Within r2SCAN meta-GGA, tetragonal ZrCo2Si2 [#139] is found to have a cell volume (Z = 2) of 132.8 Å³.

orthorhombic CuSiSe2Br [#31] was studied in r2SCAN+D4, where its cell volume (Z = 2) equals 238.9 Å³ and its volume per atom equals 23.89 Å³.

Within DFT-LDA, tetragonal AgTe2Se [#139] is found to have a cell volume of 194.5 Å³ and a number of formula units Z of 2.

Within rev-vdW-DF2, tetragonal CuSn2O3 [#99] is found to have a cell volume of 195.2 Å³ and a number of atoms in the cell of 12.

Within r2SCAN meta-GGA, cubic LaYCuZn [#216] is found to have a cell volume (Z = 4) of 378.7 Å³ and a volume per atom of 23.67 Å³.

Within DFT-LDA, Mo3TiN4 [R-3m] is found to have a cell volume (hexagonal axes) of 230.5 Å³ and a number of formula units Z of 3.

Within r2SCAN meta-GGA, hexagonal ZrOsGe [#189] is found to have a cell volume (Z = 3) of 149.5 Å³ and a volume per atom of 16.61 Å³.

Within r2SCAN+rVV10, orthorhombic Mn2RhSe4 [#74] is found to have a cell volume of 589.7 Å³, a number of formula units Z of 4 and a volume per atom of 21.06 Å³.

Within MACE-MPA-0 (machine-learned potential), tetragonal CdScBi [#129] is found to have a cell volume of 158.1 Å³ and a number of atoms in the cell of 6.

Within r2SCAN meta-GGA, monoclinic Pd6In3Sn5 [#8] is found to have a cell volume (Z = 2) of 589.8 Å³.

monoclinic TaW2Nb [#12] was studied in SevenNet-l3i5 (machine-learned potential), where its cell volume equals 136.7 Å³, its number of formula units Z equals 2 and its volume per atom equals 17.09 Å³.

Within r2SCAN+D3(BJ), monoclinic ZrSn2S6 [#12] is found to have a cell volume (Z = 2) of 415.2 Å³ and a volume per atom of 23.07 Å³.

hexagonal Sc5Pb3 [#193] was studied in DFT-LDA, where its cell volume equals 364.2 Å³, its number of formula units Z equals 2 and its volume per atom equals 22.76 Å³.

tetragonal BaCu2Se2 [#139] was studied in PET-OMAD-S (machine-learned potential), where its cell volume equals 206.7 Å³ and its number of atoms in the cell equals 10.

Within r2SCAN+rVV10, orthorhombic LaVP2 [#35] is found to have a cell volume (160 atoms) of 3309 Å³.

Within r2SCAN meta-GGA, Zr2WIn [P4/mmm] is found to have a cell volume of 82.01 Å³ and a number of atoms in the cell of 4.

Within r2SCAN meta-GGA, tetragonal TiRh4Zn3 [#123] is found to have a cell volume of 108.2 Å³, a number of formula units Z of 1 and a volume per atom of 13.53 Å³.

CuPt-ordered In2PAs [R3m] was studied in r2SCAN meta-GGA, where its cell volume (hexagonal axes) equals 325.1 Å³, its number of atoms in the cell equals 12 and its volume per atom equals 27.09 Å³.

Within r2SCAN+U, monoclinic Fe3V3Mo2O18 [#11] is found to have a cell volume of 990.6 Å³ and a number of atoms in the cell of 52.

tetragonal CdSc2Ag [#123] was studied in DFT-LDA, where its cell volume equals 77.68 Å³ and its number of formula units Z equals 1.

trigonal RaMgPH [#156] was studied in GGA-PBEsol, where its cell volume equals 87.48 Å³ and its number of atoms in the cell equals 4.

orthorhombic Y2Ni2Sn [#71] was studied in r2SCAN meta-GGA, where its cell volume (10 atoms) equals 198.4 Å³.

SnC6Si [P3m1] was studied in HSEsol, where its cell volume equals 73.05 Å³ and its number of formula units Z equals 1.

tetragonal Mn5PtNi2 [#139] was studied in PET-OMat-S (machine-learned potential), where its cell volume equals 198.2 Å³ and its number of formula units Z equals 2.